Calculated properties

At the PET-OMat-S (machine-learned potential) level, antifluorite Mg2Sn (under biaxial strain of +1% in the (001) plane) shows a lowest optical phonon frequency at Γ (imaginary shown as negative) of 169.6 cm^-1.

At the r²SCAN with independent particles and HSE06's gap level, Hg4ScF5 (Cmmm, orthorhombic) shows a spread in the absorption edge across light polarizations of 0.27 eV.

According to MACE-MPA-0 (machine-learned potential), KRbCu2O3 (R-3m) (remark: without LO-TO splitting) has an ω_max(Γ) of 712 cm^-1.

According to r²SCAN+rVV10, Rb2BaMo2O8 (R-3m, rhombohedral) has a bulk elastic modulus of 43 GPa.